Computed values

Formula	Space group	Method	Remark	Result
orthorhombic LiPd3H4 (lithium palladium hydride)	No. 66	r²SCAN	-	D_calc 8.08 g/cm^3; decomposition energy ΔEd (compound minus competing phases) 15 meV/atom; cohesive energy per atom 3.14 eV per atom; Fermi-level density of states 0.13 per eV per atom
monoclinic RbTaSI2Cl2	No. 5	PBEsol	-	D_calc 4.328 g/cm^3; average nearest-neighbor distance ⟨dNN⟩ 2.576 Å; a-axis length 13.48 Å; b 4.877 Å; c 7.354 Å; lattice angle β of the conventional cell 98.40 deg
amorphous GeSbTe (atomic ratio Ge:Sb:Te = 16:48:36)	-	r2SCAN+rVV10	a learned potential made the glass	material density 5.79 g/cm^3
rhombohedral Ni3Si4 (nickel silicide)	No. 166	r²SCAN	-	D_calc 5.36 g/cm^3; decomposition energy ΔEd (compound minus competing phases) 48 meV/atom; cohesive energy per atom 5.04 eV per atom; Fermi-level density of states 0.30 per eV per atom